First-principles data

Calculations on monoclinic ScSrBS4 in P21/m with DFT-r2SCAN yield a me* along b of 0.80 m_e, an electron effective mass me* at 17° from c of 0.90 m_e and a conduction-band effective mass 17° off the bc-plane normal of 2.7 m_e.
With DFT-r2SCAN, we obtain for orthorhombic TaZn2N3 in Cmc21 (600 K) an a-axis lattice thermal conductivity of 9.9 W/(m K), a lattice thermal conductivity along the b axis of 10 W/(m K) and a lattice thermal conductivity along the c axis of 12 W/(m K).
Calculations on orthorhombic CdNaPO4 in Pnma with DFT-r2SCAN yield an energy above the convex hull of 0.0 meV per atom, a cohesion energy of 4.63 eV atom⁻¹ and a density ρ of 4.29 g/cm³.
With DFT-r2SCAN, we obtain for monoclinic SnIn3Ba2 in Cm a Re εr at 633 nm wavelength of 7.0 and an imaginary dielectric function ε2(633 nm) of 22.
Calculations on monoclinic C28H24N2O2S in C2 with r2SCAN+rVV10 yield a number of electrons in occupied 2p states per N atom of 3.5, an occupied N 2p band center relative to the valence band maximum of -5.57 eV, a number of electrons in occupied 3p states per S atom of 4.0 and an occupied S 3p band center relative to the valence band maximum of -2.21 eV.
Calculations on orthorhombic InPd2Mg2 in Fdd2 with DFT-r2SCAN yield a volume per atom of 17.9 Å3/atom.
Calculations on monoclinic CuPbCsS2 in P2/c with r2SCAN + SOC yield a spin-orbit-induced spin splitting in the valence band of 0.00 meV, a linear spin-splitting coefficient for holes of 0.00 eV Å, an energy separation of the spin-split conduction bands of 0.00 meV and a linear spin-splitting coefficient of the conduction band of 0.00 eV Å.
Calculations on triclinic V2OF5 in P1 with r2SCAN+U yield a CBM effective mass of 48.00 m_e.
Calculations on electrons in the conduction band of orthorhombic Ag5PTe2S4 in Amm2 with r2SCAN + SOC (remark: The undoped crystal's own electrons and holes change the coefficient by 10 μV/K or more up to 10²⁰ per cm³ at 300 K, up to 10²⁰ at 600 K and up to 10²⁰ at 900 K, and the second set's often at heavier doping and lower temperature too. Those values hang on the overlap, and on giving electrons and holes the same relaxation time. r2SCAN can close a real gap. HSE06 gives these bands a gap of 0.16 eV) yield a peak thermoelectric power factor per relaxation time at 300 K of 30 ×10¹⁰ W/(m K² s), a peak thermoelectric power factor per relaxation time at 600 K of 38 ×10¹⁰ W/(m K² s) and a peak thermoelectric power factor per relaxation time at 900 K of 28 ×10¹⁰ W/(m K² s).
With DFT-r2SCAN, we obtain for the 99Ru Mössbauer effect in tetragonal Ir3Ru in I4/mmm an isomeric shift of ruthenium referred to Ru metal of -0.20 mm/s and a Ru quadrupole interaction eQV_zz of 0.00 mm/s.
With DFT-HSE06, we obtain for Mn2Cr(BO3)3 in C2/c a computed Eg of 2.50 eV.
With DFT-r2SCAN, we obtain for tetragonal CuPd6Zr in P4/mmm a width of the spectral range with hyperbolic behavior of 0.00 eV, a C* (CIE L*C*h) of 4, a lightness in CIE L*a*b* colour space of 80.3, a CIE a* of 0.00, a colour coordinate b* of -4 and a plasma energy (minimum over polarisation directions) of 3.92 eV.
Calculations on electrons in the conduction band of rhombohedral SrBa2TeO6 in R-3 with r2SCAN + SOC yield a Seebeck coefficient at 900 K and a carrier concentration of 1e+18 cm⁻³ of -555 uV/K, a Seebeck coefficient at 900 K and a carrier concentration of 1e+19 cm⁻³ of -358 uV/K, a Seebeck coefficient at 900 K and a carrier concentration of 1e+20 cm⁻³ of -180 uV/K and a Seebeck coefficient at 900 K and a carrier concentration of 1e+21 cm⁻³ of -95 uV/K.
With DFT-r2SCAN, we obtain for hexagonal Zn5Pd in P-62m a volume per atom of 13.9 Å3/atom.
Calculations on Pb4Zr3TiO12 in Pm with an optimally tuned hybrid (PBE-based) yield a tuned SR EXX fraction of 21.5 % and a mean-square spread of the Wannier orbital chosen for optimal tuning of 1.61 Å².
Calculations on monoclinic MgKCsBr4 in P21/m with r2SCAN+rVV10 yield an electron effective mass me* at 18° from c of 0.36 m_e, a conduction-band effective mass 18° off the bc-plane normal of 0.37 m_e and a me* along b of 0.38 m_e.